Within r²SCAN, a neutral missing Se atom in stannite GaZn2CuSe4 is found to have a net moment change per monovacancy (ΔM_vac) of 0.00 Bohr magnetons.

Within r2SCAN+rVV10, a neutral missing Se atom in LaSr3SbTe2Se (No. 160) is found to have a net moment change per monovacancy (ΔM_vac) of 0.00 Bohr magnetons.

Within r2SCAN+rVV10, a neutral missing Sb atom in GeSbTe3 (No. 160) is found to have a net moment change per monovacancy (ΔM_vac) of 0.00 Bohr magnetons.

Within r²SCAN, a neutral missing O atom in Al2CuNdLa2O9 (No. 165) (remark: 4f moments left out) is found to have a net moment change per monovacancy (ΔM_vac) of 2.37 Bohr magnetons.

Within r²SCAN, a neutral missing Cd atom in ordered Hg0.25Cd0.5Zn0.25O (No. 7) is found to have a net moment change per monovacancy (ΔM_vac) of 0.00 Bohr magnetons.